Calculated properties

Compound; Symmetry; Functional; Remark; Result
K3NaCl4; Pm-3m; DFT (PBEsol); -; volume of the unit cell (8 atoms) 227.8 Å³
ZnIn; P6₃/mmc, hexagonal; DFT (PBEsol); -; volume of the unit cell (Z = 2) 82.65 Å³
RuCoCu₂Al₆; P3m1, trigonal; DFT (PBEsol); -; volume of the unit cell (Z = 1) 144.3 Å³
MnCoSn₂; Fm3̄m, cubic; PET-OMat-S (machine-learned potential); not the ground state; "volume of the unit cell 248.4 Å³; number of formula units Z 4; volume per atom 15.53 Å³"
A15 V₃Pt; Pm3̄n, cubic; r2SCAN meta-GGA; -; "volume of the unit cell 110.0 Å³; number of atoms in the cell 8"
FeMoO₃; R3̄, rhombohedral; r2SCAN+U; -; "volume of the unit cell (hexagonal axes) 332.7 Å³; number of atoms in the cell 30"
LaRhBN; P4/nmm, tetragonal; DFT (PBEsol); -; "volume of the unit cell 109.7 Å³; number of formula units Z 2; volume per atom 13.72 Å³"
MnP-type zirconium monotelluride; -; optB86b-vdW; -; "volume of the unit cell 194.7 Å³; number of atoms in the cell 8"
Ba4Pt2ZnCuSb4; Imm2; DFT (PBEsol); -; "volume of the unit cell (24 atoms) 693.4 Å³; volume per atom 28.89 Å³"
YAlSi; Cmcm, orthorhombic; r2SCAN meta-GGA; -; "volume of the unit cell (Z = 4) 235.1 Å³; volume per atom 19.59 Å³"
hexagonal tantalum diboride; -; DFT-LDA; -; "volume of the unit cell 26.59 Å³; number of formula units Z 1; volume per atom 8.862 Å³"
Si2H6Zn; P21/c; PET-OMAD-S+D3(BJ) (machine-learned potential); doubtful: it relaxed to a cell whose proportions differ from the given one's by over 8%; "volume of the unit cell 190.9 Å³; number of atoms in the cell 18"